First-principles data

DFT (PBEsol) run on tetragonal TiCoAl (I4mm), -1.5% uniaxial strain along [001], other dimensions held finished: resistivity at 300 K = 40 μΩ cm
r2SCAN meta-GGA run on Y2Zn17 (R-3m) finished: resistivity at 300 K = 17 μΩ cm